DFT results

Calculations on In<sub>2</sub>O (Pn-3m) with PET-MAD-S 1.6 (machine-learned potential) yield a unit cell volume (6 atoms) of 123.9 Å³ and a volume per atom of 20.65 Å³.

With MACE-MPA-0 (machine-learned potential), we obtain for SnZrMg (P4/nmm) a unit cell volume of 133.6 Å³, a number of atoms in the cell of 6 and a volume per atom of 22.27 Å³.

Calculations on Li5AsO (F-43m) with PBEsol yield a unit cell volume (Z = 4) of 419.0 Å³.

With r2SCAN, we obtain for TiWO5 (I4mm) a unit cell volume (Z = 2) of 243.9 Å³.

With PBEsol+D3(BJ)-ATM, we obtain for Al<sub>2</sub>Se<sub>5</sub> (I4/m) a unit cell volume of 310.8 Å³ and a number of atoms in the cell of 14.

Calculations on NiZnAs (F-43m) with r2SCAN yield a unit cell volume of 177.0 Å³ and a number of formula units Z of 4.

With r2SCAN, we obtain for Cu<sub>4</sub>SrP<sub>2</sub> (R-3m) a unit cell volume (hexagonal axes, Z = 3) of 328.2 Å³.

Calculations on AlMn<sub>2</sub>Si (P4/mmm) with PBEsol yield a unit cell volume of 46.09 Å³ and a number of atoms in the cell of 4.

Calculations on KNaCr2O4 (R-3m) with r2SCAN+U yield a unit cell volume (hexagonal axes) of 265.7 Å³, a number of atoms in the cell of 24 and a volume per atom of 11.07 Å³.

With r2SCAN, we obtain for Sc2TiInO6 (R3) a unit cell volume (hexagonal axes, 30 atoms) of 353.6 Å³.

With AM05, we obtain for Al<sub>2</sub>MoTi<sub>2</sub> (C2/m) a unit cell volume of 155.9 Å³ and a number of atoms in the cell of 10.

Calculations on KLiTa2O6 (Cmmm) with PBE yield a unit cell volume of 253.4 Å³, a number of formula units Z of 2 and a volume per atom of 12.67 Å³.

Calculations on TaSnW2S8 (Pmm2) with PBE+D3(BJ) yield a unit cell volume of 228.0 Å³ and a number of formula units Z of 1.

Calculations on GaPtTiLi (F-43m) with WC yield a unit cell volume of 224.6 Å³, a number of atoms in the cell of 16 and a volume per atom of 14.04 Å³.

With r2SCAN, we obtain for Heusler InCu<sub>2</sub>Sm a unit cell volume of 296.6 Å³ and a number of formula units Z of 4.

With HSE06, we obtain for rocksalt PbS a unit cell volume (8 atoms) of 212.2 Å³.

Calculations on Zn<sub>3</sub>GeO<sub>4</sub> (Cm) with r2SCAN+rVV10 yield a unit cell volume (Z = 2) of 193.0 Å³.

Calculations on MgTe (P63mc) with PBEsol yield a unit cell volume (Z = 4) of 267.3 Å³ and a volume per atom of 33.41 Å³.

Calculations on HfOS (P2<sub>1</sub>3) with PBEsol yield a unit cell volume of 180.6 Å³ and a number of atoms in the cell of 12.

With LDA, we obtain for Ag2InGaTe4 (Aem2) a unit cell volume of 979.9 Å³ and a number of formula units Z of 4.

With r2SCAN, we obtain for Co3PdPtNi3 (Fmmm) a unit cell volume of 766.8 Å³, a number of atoms in the cell of 64 and a volume per atom of 11.98 Å³.

With SevenNet-0 (machine-learned potential), we obtain for ZnAu<sub>2</sub>LaSi<sub>2</sub> (P-3m1) a unit cell volume (Z = 1) of 116.2 Å³ and a volume per atom of 19.37 Å³.

With PBE, we obtain for VFe<sub>4</sub>C<sub>2</sub>P (I4/mcm) a unit cell volume of 302.1 Å³, a number of formula units Z of 4 and a volume per atom of 9.440 Å³.

With PET-OMAD-S (machine-learned potential), we obtain for AlPd<sub>2</sub>Nb (P6<sub>3</sub>/mmc) a unit cell volume of 126.8 Å³, a number of formula units Z of 2 and a volume per atom of 15.85 Å³.